Computed values

Compound, Symmetry, Theory, Result
CaAgSn2, Cmcm, DFT (r2SCAN), Ag–Sn nearest-neighbor distance 2.64 Å; Ca–Sn nearest-neighbor distance 3.45 Å
HfRuGa2, P2_1/m, DFT (r2SCAN), shortest Ga–Ga bond length 2.48 Å; Ru–Ga nearest-neighbor distance 2.54 Å; Hf–Ru nearest-neighbor distance 2.71 Å